Simulation summary

SrCeBr₆ [C2/m, no. 12]
functional: HSE06
calculated minimum direct band gap: 2.43 eV
calculated energy gap including spin-orbit interaction: 2.24 eV
calculated spin-orbit-corrected direct band-gap energy: 2.24 eV

PdCu3N [Pm-3m]
functional: r2SCAN
remark: metallic, and in good metals electrons carry most of the heat
B/G: 2.75
speed of longitudinal sound waves: 5.44 km s⁻¹
shear wave velocity: 2.69 km s⁻¹
Debye-averaged speed of sound: 3.02 km s⁻¹
Debye characteristic temperature: 400 K
minimum phonon thermal conductivity: 1.2 W/m·K

BaMgTe₂O₇ [Ama2, no. 40], at 600 K
functional: r2SCAN
third- to second-order force ratio F_3/F_2 in percent at classical thermal displacements: 20
four-phonon percentage of the total scattering rate of heat-carrying phonons: 14
tunnelling contribution as a percentage of thermal conductivity: 24

ZB GaAs, defect pair of a Zn-on-Ga substitution and a Cu-on-Ga substitution (Zn_Ga–Cu_Ga)
functional: HSE06
net magnetic moment of the defect with charge 0: 1 μB
net magnetic moment of the defect with charge -2: 1 μB
net magnetic moment of the defect with charge -3: 0 μB

Hf3TaC4 [Pmmm]
functional: HSE06
near-Fermi-level density of states (DOS, window half-width ≈ 0.2 eV): 0.160 states/eV per atom

LiOsF6 [R-3]
functional: r2SCAN
vib. free energy (50 K): 58 meV atom⁻¹
vib. free energy (100 K): 55 meV atom⁻¹
vib. free energy (200 K): 43 meV atom⁻¹
vib. free energy (298 K): 22 meV atom⁻¹
vib. free energy (600 K): -79 meV atom⁻¹
vib. free energy (1000 K): -269 meV atom⁻¹

LaAuZn₄ [Cmcm, no. 63]
functional: r2SCAN
free-carrier plasma frequency: 4.15 eV
r.m.s. Fermi speed: 4.79 ×10⁵ m/s
ρ·λ: 15.1 ×10⁻¹⁶ Ω m²
minimum plasma energy ħω_p: 3.71 eV
max. plasma freq.: 4.79 eV
resistivity–mean free path product along the best axis: 11.8 ×10⁻¹⁶ Ω m²

ScSbSe₃ [R3m, no. 160], Sc monovacancy (V_Sc), in the growth that favours it most
functional: r2SCAN+rVV10 with HSE06 band edges
remark: further charges may be stable
energy of defect formation with the Fermi level at the gap centre: -0.15 eV

FeNi₂ZnC [P4/mmm, no. 123]
functional: r2SCAN
average Fe Bader charge: 0.57 e
average Ni Bader charge: 0.18 e
average Zn Bader charge: 0.25 e
average C Bader charge: -1.19 e

Cu2ZnSnSe3S [P1]
functional: r2SCAN
principal EFG component V_zz at the Zn site: -0.76 ×10²¹ V/m²
η_Q(Zn): 0.42
magnitude of C_Q(Zn): 2.23 MHz
max. NQR freq. (Zn): 0.648 MHz
principal EFG component V_zz at the Sn site: 1.69 ×10²¹ V/m²
η_Q(Sn): 0.12

Pb₃O₄(100)/Sc₂O₃(100) heterojunction
functional: r2SCAN+rVV10 with HSE06 band edges
valence band offset (Pb₃O₄ relative to Sc₂O₃): 0.76 eV
conduction band offset (Pb₃O₄ relative to Sc₂O₃): -3.18 eV

SrIr₂Al₁₀ [Cmcm, no. 63]
functional: r2SCAN
remark: metallic, and in good metals electrons carry most of the heat
B/G: 1.43
speed of longitudinal sound waves: 6.34 km s⁻¹
shear wave velocity: 3.82 km s⁻¹
Debye-averaged speed of sound: 4.22 km s⁻¹
Debye characteristic temperature: 493 K
minimum phonon thermal conductivity: 1.2 W/m·K